At the r2SCAN level, Zn4RhCu (I4/mmm) shows a bulk modulus of 109 GPa. According to r2SCAN, the (101) surface of perovskite CuSeO3 (Pnma) (ending in O over 2 Se, 2 O and 2 O) has a moment within spheres of topmost atoms (Cu) of 0.64 μB. At the r2SCAN+rVV10 level, RbAuPo (Pmma) shows a shear modulus of 10 GPa and a Young's modulus of 25 GPa. According to r2SCAN with HSE06 band edges, As on O's site in wurtzite ZnO (P63mc) (in the growth that favours it most) (remark: further charges may be stable) has a formation energy with Fermi level at valence band top (charge +3) of -0.39 eV, a formation energy with Fermi level at valence band top (charge +2) of 0.61 eV, a formation energy with Fermi level at valence band top (charge +1) of 1.41 eV, a formation energy with Fermi level at valence band top (charge 0) of 2.82 eV and a formation energy with Fermi level at valence band top (charge -1) of 4.82 eV. At the HSE06 level, Sn at the Ge position (Sn_Ge) in BaInAuGe2 (I4mm) (site fraction 1/10) shows a density of states within about 0.4 eV of the Fermi level of 0.314 states/eV per atom. At the r2SCAN level, BaZrN2 (P4/nmm) (T = 600 K) shows a frequency below which heat is carried in 100 nm grains (50%) of 127 cm-1 and a frequency below which heat is carried in 100 nm grains (90%) of 519 cm-1. At the r2SCAN level, the (110) surface of AgAuPdSn (F-43m) (18.4 Å thick film) shows a density of states within about 0.2 eV of the Fermi level of 0.339 states/eV per atom. At the r2SCAN+rVV10 level, C2S2Cl4 (P21/c) shows a shear modulus of 6.0 GPa, a Young's modulus of 15.3 GPa, a Poisson ratio of 0.28, a density of 2.23 g/cm³, a hydrostatic bulk modulus of 11.2 GPa and a universal anisotropy index of 2.4. According to r2SCAN, Y2PtCu (Fm-3m) has a density of states within about 0.2 eV of the Fermi level of 0.585 states/eV per atom, a mean Fermi velocity of 5.815 10⁵ m/s, a shear modulus (Hill average) of 38.09 GPa, a Young's modulus (Hill average) of 101.2 GPa, an elastic constant C11 of 149.5 GPa and an elastic constant C12 of 72.93 GPa. At the AM05 level, Pd2HfIn (Fm-3m) shows an energy of formation of -0.7 eV/atom. At the r2SCAN+rVV10 level, aluminum chloride oxide (Pca21) (T = 300 K) shows a frequency below which heat is carried in 100 nm grains (50%) of 261 cm-1 and a frequency below which heat is carried in 100 nm grains (90%) of 426 cm-1. At the r2SCAN+rVV10 shifted to the HSE06 gap level, Rb3Ca2US6 (C2/m) shows an onset of direct absorption at 1 per μm of 3.71 eV, a theoretical onset above band gap of 0.80 eV, an onset of direct absorption at 10 per μm of 3.91 eV, a direct absorption at 589 nm of 0.00 per μm and an efficiency of an ideal solar cell 0.5 μm thick by direct absorption of 1.0 %.